DFT results

Rb2SnTe4 in P2_1/m by DD-RSH-CAM with spin-orbit coupling -> computed DD-RSH-CAM direct–fundamental gap difference Eg,dir − Eg 0.33 eV